Computed values

compound, symmetry, functional, result
SmKS2, "R-3m, rhombohedral", r²SCAN+rVV10 and r²SCAN, conduction-band Fröhlich electron–phonon coupling constant 1.99; electron polaron binding energy 73 meV; polaronic electron mass 0.84 m0; hole Fröhlich parameter α_h 2.35; hole polaron binding energy 86 meV; hole effective mass including the polaron correction 1.4 m0
ZnO, "P63mc, hexagonal", r2SCAN, conduction-band Fröhlich electron–phonon coupling constant 0.700; electron polaron binding energy 49 meV; polaronic electron mass 0.21 m0; effective longitudinal optical phonon frequency 69 meV
VBaN2, "Cmce, orthorhombic", r2SCAN, conduction-band Fröhlich electron–phonon coupling constant 1.19; electron polaron binding energy 36 meV; hole Fröhlich parameter α_h 0.930; hole polaron binding energy 28 meV; hole effective mass including the polaron correction 1.7 m0; effective longitudinal optical phonon frequency 29 meV
TaCu2AgS4, "P-42m, tetragonal", r2SCAN, conduction-band Fröhlich electron–phonon coupling constant 0.277; electron polaron binding energy 9.5 meV; polaronic electron mass 1.2 m0; hole Fröhlich parameter α_h 0.252; hole polaron binding energy 8.6 meV; hole effective mass including the polaron correction 0.98 m0
C12H16K2N12O16Zn, "C2/m, monoclinic", r²SCAN+rVV10 and r²SCAN, conduction-band Fröhlich electron–phonon coupling constant 6.30; effective longitudinal optical phonon frequency 52 meV
AlInSr3O6, "R-3c, rhombohedral", r2SCAN, conduction-band Fröhlich electron–phonon coupling constant 1.82; electron polaron binding energy 120 meV; polaronic electron mass 0.57 m0; effective longitudinal optical phonon frequency 64 meV
MgGeO3, P21/m, r²SCAN+rVV10 and r²SCAN, conduction-band Fröhlich electron–phonon coupling constant 1.65; electron polaron binding energy 124 meV; polaronic electron mass 0.53 m0; hole Fröhlich parameter α_h 5.52; effective longitudinal optical phonon frequency 74 meV
AgGeF5, "C2/c, monoclinic", r2SCAN, conduction-band Fröhlich electron–phonon coupling constant 4.04; electron polaron binding energy 169 meV; polaronic electron mass 1.4 m0; effective longitudinal optical phonon frequency 39 meV
corderoite (Hg3S2Cl2), -, r²SCAN+rVV10 and r²SCAN, conduction-band Fröhlich electron–phonon coupling constant 2.00; electron polaron binding energy 40 meV; polaronic electron mass 0.52 m0; effective longitudinal optical phonon frequency 19 meV
Ga2BaSe2S2, "Cccm, orthorhombic", r²SCAN+rVV10 and r²SCAN, conduction-band Fröhlich electron–phonon coupling constant 1.25; electron polaron binding energy 34 meV; polaronic electron mass 0.52 m0; hole Fröhlich parameter α_h 1.95; hole polaron binding energy 55 meV; hole effective mass including the polaron correction 1.4 m0
ReO3-type AlF3, -, r2SCAN, conduction-band Fröhlich electron–phonon coupling constant 3.21; electron polaron binding energy 269 meV; polaronic electron mass 1.1 m0; hole Fröhlich parameter α_h 7.87; effective longitudinal optical phonon frequency 80 meV
ZnCaBaP2, "Cmc21, orthorhombic", r²SCAN+rVV10 and r²SCAN, conduction-band Fröhlich electron–phonon coupling constant 0.728; electron polaron binding energy 24 meV; polaronic electron mass 0.39 m0; hole Fröhlich parameter α_h 0.856; hole polaron binding energy 29 meV; hole effective mass including the polaron correction 0.70 m0